First-principles data

## ScSi(010) on top of AlInAs2(100) [zincblende (110)]
r2SCAN+rVV10 results
remark: this method failed a lab check: work of separation
work of separation: 1.41 J/m²

## AlN(10-10) on top of CaTe(100)
r2SCAN+rVV10 results
work of separation: 0.746 J/m²
shortest distance across: 2.47 Å
interface dipole: 0.468 eV

## RuAl(110) on top of Zr-ended orthorhombic perovskite-type CaZrO3(010)
r2SCAN+rVV10 results
remark: this method failed a lab check: a work of adhesion's change between two substrates
work of separation: 1.47 J/m²
work of adhesion (at most twice the metal's surface energy): 1.47 J/m²
contact angle: 117 degrees

## Ag(111) on top of rock salt-type VC(001)
r2SCAN+rVV10 results
work of separation: 1.67 J/m²
work of adhesion (at most twice the metal's surface energy): 1.67 J/m²
contact angle: 69 degrees
spacing: 2.40 Å

## SrPd5(10-10) on top of Nb3Au(110)
r2SCAN+rVV10 results
work of separation: 4.87 J/m²
shortest distance across: 2.49 Å
contact potential: 1.16 eV

## CdCl2(0001) on top of GaAs(111)A, fit 2
r2SCAN+rVV10 results
work of separation: 0.276 J/m²
shortest distance across: 3.11 Å
interface dipole: -0.0896 eV

## Au2O3(100) on top of SrNb2O6(011), fit 2
r2SCAN+rVV10 results
work of separation: 1.10 J/m²
shortest distance across: 1.99 Å
interface dipole: 1.70 eV

## Cu(001) on MgF2(101) (rutile structure)
r2SCAN+rVV10 results
remark: this method failed a lab check: a work of adhesion's change between two substrates
work of separation: 0.51 J/m²
work of adhesion (at most twice the metal's surface energy): 0.51 J/m²
contact angle: 138 degrees

## AlF3(01-12) on top of K2PdCl4(001)
r2SCAN+rVV10 results
work of separation: 0.12 J/m²
shortest distance across: 2.87 Å
interface dipole: 0.31 eV

## MoB2(10-14) on top of TlBiTe2(0001)
r2SCAN+rVV10 results
remark: this method failed a lab check: work of separation
work of separation: 0.850 J/m²

## TiGa3(001) on top of YN(100)
r2SCAN+rVV10 results
remark: this method failed a lab check: work of separation
work of separation: 1.45 J/m²

## Cr(110) on top of B-ended aluminium diboride-type HfB2(0001)
r2SCAN+rVV10 results
work of separation: 5.52 J/m²
work of adhesion (at most twice the metal's surface energy): 5.52 J/m²
contact angle: 40 degrees
spacing: 1.74 Å

## CuAlSe2(101) on top of TiS3(001)
r2SCAN+rVV10 results
work of separation: 0.27 J/m²
shortest distance across: 2.23 Å
interface dipole: 0.11 eV

## ZrSe2(0001) on top of Sb2Te3(0001)
r2SCAN+rVV10 results
work of separation: 0.267 J/m²
shortest distance across: 3.57 Å
interface dipole: 0.544 eV

## CuAl(001) on top of LaPd3(110)
r2SCAN+rVV10 results
work of separation: 3.44 J/m²
shortest distance across: 2.50 Å
contact potential: 0.239 eV

## AlSb(110) on top of Y2O3(110)
r2SCAN+rVV10 results
work of separation: 0.80 J/m²
shortest distance across: 1.74 Å
interface dipole: 1.98 eV

## Au(100) on top of CoF2(110)
r2SCAN+rVV10 results
remark: this method failed a lab check: work of separation
work of separation: 0.66 J/m²

## Fd-3m ZnGa2O4(110) on Pn-3m Cu2O(110)
r2SCAN+rVV10 results
work of separation: 1.15 J/m²
shortest distance across: 1.88 Å
interface dipole: 0.01 eV

## bilayer Ta2PdSe6
r2SCAN+rVV10 results
remark: this method failed a lab check: work of separation
work of separation: 0.339 J/m²

## NiAl(110) on BaO-ended BaZrO3(001) (cubic perovskite structure)
r2SCAN+rVV10 results
remark: this method failed a lab check: a work of adhesion's change between two substrates
work of separation: 0.860 J/m²
work of adhesion (at most twice the metal's surface energy): 0.864 J/m²
contact angle: 125 degrees

## cubic CdSe(100) on top of CdSnAs2(100), fit 3
r2SCAN+rVV10 results
work of separation: 1.21 J/m²
shortest distance across: 2.58 Å
interface dipole: 0.17 eV

## Mo2GaC(0001) on top of K2S(111)
r2SCAN+rVV10 results
remark: this method failed a lab check: work of separation
work of separation: 0.536 J/m²

## ZrCoBi(110) on top of SrN2O6(110)
r2SCAN+rVV10 results
work of separation: 1.82 J/m²
shortest distance across: 1.72 Å
interface dipole: -0.229 eV

## Ta5N6(10-10) on top of Nb2Se3(10-1)
r2SCAN+rVV10 results
work of separation: 1.90 J/m²
shortest distance across: 2.53 Å
contact potential: -0.84 eV